Simulation summary

Task: estimate the r2SCAN meta-GGA result for the Ni-Ru compound NiRu2 (C2/c, #15).
Answer: total spin moment per formula unit 0.22 μB

Task: estimate the r2SCAN meta-GGA result for the Pd-Hg compound PdHg4 (Im-3m, #229).
Answer: total spin moment per formula unit 0.00 μB